DFT results

BaTa2F12 (P1) | r2SCAN | mean on site force constant (Ba): 86 N/m | mean on site force constant (Ta): 741 N/m | mean on site force constant (F): 158 N/m
ordered Mg0.5Zn0.5Se0.875Te0.125 (P3m1) | PBEsol | volume: 25 Å³/atom
RbYMo2O8 (P-3m1) | r2SCAN | electrons per atom (filled shells, Rb 4p): 6.0 | band centre from the valence band top (filled shells, Rb 4p): -7.93 eV | electrons per atom (filled shells, Y 4d): 1.1 | band centre from the valence band top (filled shells, Y 4d): -2.37 eV | electrons per atom (filled shells, Mo 4d): 3.4 | band centre from the valence band top (filled shells, Mo 4d): -3.21 eV
C7H12NO5P (P-1) | r2SCAN+rVV10 | field gradient Vzz (P): -3.61 ×10²¹ V/m² | field gradient's asymmetry (P): 0.62 | field gradient Vzz (N): 2.59 ×10²¹ V/m² | field gradient's asymmetry (N): 0.40 | quadrupole coupling size (N): 1.28 MHz | highest NQR line (N): 1.09 MHz
TaOF2 (P4/mmm) | MACE-MPA-0 (machine-learned potential) | shear modulus (Hill average): 31.57 GPa | Young's modulus (Hill average): 86.68 GPa | elastic constant C11: 219.8 GPa | elastic constant C12: 8.64 GPa | elastic constant C13: 53.17 GPa | elastic constant C33: 426.9 GPa
Sc2GeN (P63/mmc) | r2SCAN (remark: metallic, and in good metals electrons carry most of the heat) | electronic thermal conductivity by Wiedemann Franz at 300 K: 18 W/(m K) | bulk over shear modulus: 1.48 | longitudinal sound speed: 7.22 km/s | transverse sound speed: 4.30 km/s | mean sound speed: 4.76 km/s | Debye temperature: 570 K | minimum lattice thermal conductivity: 1.4 W/(m K)
Cs3AuSi4 (Pmmn) | r2SCAN | nearest neighbours (Si–Si): 2.40 Å | nearest neighbours (Au–Si): 2.52 Å | nearest neighbours (Cs–Au): 3.64 Å
α-Li3AlF6, magnesium atom occupying an aluminum lattice site (Mg_Al), growth conditions most conducive to defect formation | r2SCAN with HSE06 band edges (remark: further charges may be stable) | formation energy with Fermi level in mid gap: -1.38 eV
YMg2Sn3 (Cmmm) | r2SCAN | resistivity times mean free path along worst axis: 16.3 ×10⁻¹⁶ Ω m²
NaLi2RhH6 (P-3m1) | r2SCAN shifted to the HSE06 gap | onset of direct absorption at 1 per μm: 4.97 eV | theoretical onset above band gap: 1.05 eV | onset of direct absorption at 10 per μm: 5.57 eV | direct absorption at 589 nm: 0.00 per μm | efficiency of an ideal solar cell 0.5 μm thick by direct absorption: 0.0 %
NaBa3TaO6 (R-3c), fluorine atom occupying an oxygen lattice site (F_O), growth conditions most conducive to defect formation | r2SCAN with HSE06 band edges (remark: further charges may be stable) | formation energy with Fermi level in mid gap: -0.77 eV
ordered Sr0.75Ca0.25F2 (I4/mmm) | HSE06 | theoretical least direct gap: 9.05 eV | theoretical band gap with spin-orbit coupling: 9.05 eV
Ca2InSn2 (P4/mbm) | r2SCAN | elastic constant (C11): 63.7 GPa | elastic constant (C12): 46.6 GPa | elastic constant (C13): 18.9 GPa | elastic constant (C33): 86.5 GPa | elastic constant (C44): 28.7 GPa | elastic constant (C66): 25.7 GPa
Gd7Rh17 (P-43m) | r2SCAN | density: 11.30 g/cm³ | energy above competing phases: 20 meV/atom | cohesive energy: 5.66 eV/atom | states at Fermi level: 0.67 per eV per atom
OsSb2 (Pnnm) | r2SCAN | rms displacement along one axis at 298 K (Os): 0.054 Å | rms displacement along one axis at 298 K (Sb): 0.061 Å
ordered CdTe0.5Se0.5 (P-4m2), Te 3d XPS peak, reference: NiTe2, in space group 164 | r2SCAN | binding energy from the valence band top: 571.89 eV | binding energy shift: -0.73 eV | initial state part of the shift: -1.71 eV | screening part of the shift: 0.97 eV
Sb12SiO20 (I23) | r2SCAN | magnetic moment: 0.0 μB/atom
Sr2NiIr3Si4 (P-4m2) | r2SCAN | site moments (Ni): 0.26 μB
ordered BiOI0.25Cl0.75 (P4mm) | r2SCAN+rVV10 shifted to the HSE06 gap | refractive index at 589 nm (across c): 2.62 | refractive index at 589 nm (along c): 2.42
NaYMgWO6 (P21) | r2SCAN + spin-orbit coupling | valence spin splitting: 17 meV | valence spin splitting coefficient α: 0.10 eV Å | conduction spin splitting: 27 meV | conduction spin splitting coefficient α: 0.17 eV Å
EuMgGa3 (I-4m2) | r2SCAN | plasma frequency: 3.90 eV | rms Fermi velocity: 6.25 ×10⁵ m/s | resistivity times mean free path: 22.0 ×10⁻¹⁶ Ω m² | lowest plasma frequency: 2.92 eV | highest plasma frequency: 4.30 eV | resistivity times mean free path along best axis: 18.6 ×10⁻¹⁶ Ω m²
LaNbO4 (I41/a), oxygen vacancy (V_O) | DD-RSH-CAM | transition level above valence band (+2/+1): 4.46 eV | transition level below conduction band (+2/+1): 2.59 eV | transition level above valence band (+1/0): 4.78 eV | transition level below conduction band (+1/0): 2.27 eV | transition level above valence band (0/-1): 5.89 eV | transition level below conduction band (0/-1): 1.16 eV
Ca2Pt4Sn3Sb (P-4m2) | r2SCAN | interband ε2 (0.5 eV): 59 | interband ε2 (0.75 eV): 46 | interband ε2 (1 eV): 41 | interband ε2 (1.25 eV): 32 | interband ε2 (1.5 eV): 20 | interband ε2 (2 eV): 13
MoTaAlC (P-6m2) | r2SCAN | theoretical band gap: 0.0 eV